KGaW2O8 [P-3m1] by DFT (r2SCAN) => volume of the conventional unit cell 194.8 Å³, number of formula units Z 1
CrV₁₅ [Cmmm, No. 65] by DFT (PBEsol) => volume of the conventional unit cell (32 atoms) 410.2 Å³
Zn₂Cu₄Ca₃ [C2/m, No. 12] by DFT (r2SCAN) => volume of the unit cell 354.1 Å³, number of atoms in the cell 18, volume per atom 19.67 Å³
In₂SeS [P6̄m2, No. 187] by PET-MAD-S 1.6+D3(BJ) (machine-learned potential) => cell volume V 222.9 Å³, number of formula units Z 2, volume per atom 27.86 Å³
AgCa₂ [I4/mcm, No. 140] by PET-OMat-S (machine-learned potential) => unit cell volume (12 atoms) 376.7 Å³
GaMg₁₄Ba [Amm2, No. 38] by PET-OMat-S (machine-learned potential) => conventional cell volume 790.0 Å³, number of atoms in the cell 32, volume per atom 24.69 Å³
WTa₂HfSi₂ [Fmm2, No. 42] by DFT (r2SCAN) => unit cell volume 386.7 Å³, number of atoms in the cell 24
Ba2CaWO6 [C2/m] by rev-vdW-DF2 => conventional cell volume 300.5 Å³, number of formula units Z 2
HgMgS₂ [P3m1, No. 156] by DFT (r2SCAN) => unit-cell volume (4 atoms) 97.35 Å³, volume per atom 24.34 Å³
Sn₂PbCaO₆ [Pmm2, No. 25] by DFT (r2SCAN) => volume of the unit cell 135.0 Å³, number of formula units Z 1, volume per atom 13.50 Å³
GaIn₃As₃Sb [Cm, No. 8] by DFT (r2SCAN) => unit-cell volume 458.5 Å³, number of formula units Z 2
Ir₃HoB [Pm3̄m, No. 221] by DFT (PBE) => cell volume 74.75 Å³, number of atoms in the cell 5, volume per atom 14.95 Å³
Au₅Nb₃ [P4/mmm, No. 123] by DFT (PBEsol) => unit cell volume 137.5 Å³, number of formula units Z 1
SnHgZn₂ [Cm, No. 8] by DFT (PBEsol) => unit cell volume (8 atoms) 160.6 Å³
MoV₄Hf [Cmmm, No. 65] by HISS => cell volume (12 atoms) 178.6 Å³
Pt₂CuSe₄ [P2/m, No. 10] by r²SCAN+rVV10 => cell volume V (Z = 2) 285.3 Å³, volume per atom 20.38 Å³